Calculated properties

## L12 Fe3Pt (Pm-3m), (111) in-plane biaxial strain of -3%
MEAM (force field) results
energy relative to the unstrained cell: 28.47 meV/atom
mean in-plane stress, positive in tension: -12.97 GPa

## trigonal Ho2O2Se(01-11) on rhombohedral MgTiO3(01-12)
r²SCAN+rVV10 with HSE06 band edges results
remark: 4f levels left out
valence offset (film less substrate): 2.54 eV
conduction offset (film less substrate): 0.23 eV

## TiNiCuAl (F-43m), (001) in-plane biaxial strain of +1%
HSE06 results
density of states within about 0.2 eV of the Fermi level: 0.330 states/eV per atom
mean Fermi velocity: 4.284 10⁵ m/s
energy relative to the unstrained cell: 1.408 meV/atom
mean in-plane stress, positive in tension: 1.709 GPa

## Pd3Bi2S2 (I213)
PBEsol+DMFT at 600 K with a fixed double counting results
magnetic ions' share of the states at the poorer edge of the gap by DMFT, taken as 0 if there is no gap or a wide band sets it: 0.00 %

## Pd3Ag2Au3 (Immm)
r2SCAN results
states at the Fermi level per eV per atom of its element (Pd 4d): 0.24
states at the Fermi level per eV per atom of its element (Ag 4d): 0.031
states at the Fermi level per eV per atom of its element (Au 5d): 0.074

## Na3Ca2SbO6 (Fddd)
r2SCAN results
computed least direct gap with spin-orbit coupling: 3.68 eV

## Cr8Ru (I4/mmm)
PBEsol results
shear modulus: 125 GPa
Young's modulus: 322 GPa

## Ca3Zn2O5 (P2_1/m)
r2SCAN results
density: 4.15 g/cm³
energy above competing phases: 85 meV/atom
cohesive energy: 4.84 eV/atom

## Ba3Ag2 (I4/mmm)
r²SCAN+rVV10 results
interband ε2 (3 eV): 7.9
interband ε2 (5 eV): 3.7

## Sr2Ca(AsO4)2 (R-3m), conduction electrons
HSE06 + spin-orbit coupling results
Seebeck coefficient at 600 K (doping 1e+18 per cm³): -470 μV/K
Seebeck coefficient at 600 K (doping 1e+19 per cm³): -275 μV/K
Seebeck coefficient at 600 K (doping 1e+20 per cm³): -107 μV/K

## Na2GaAlO4 (I-4)
r2SCAN results
electron mass (in the ab plane): 0.42 m_e
electron mass (along c): 0.39 m_e

## EuHCl (P4/nmm)
r2SCAN results
gap slope with pressure: -47.0 meV/GPa
computed gap slope with log volume: 2.12 eV
computed least direct gap slope with log volume: 2.10 eV
log moment slope with log volume: 0.00
hydrostatic bulk modulus: 45.2 GPa

## In(101) on LaInO3(100) (orthorhombic perovskite structure)
r²SCAN+rVV10 with HSE06 band edges results
electron barrier: 1.21 eV

## NiGa2Se4 (I-4)
WC results
density of states within about 0.2 eV of the Fermi level: 0.687 states/eV per atom
spin polarisation near the Fermi level: -35.16 %
largest spin moment on one atom: 0.828 μB

## TlYPuCl6 (P-31c)
r²SCAN+U results
magnetic moment: 0.67 μB/atom

## ScFe3C (Pm-3m)
r2SCAN results
bulk modulus: 110 GPa